First-principles data

Calculations on the (10-14) surface of SrHfAs2 (space group R-3m) with r2SCAN yield an adsorption energy of whole CO2 in r2SCAN of -0.80 eV.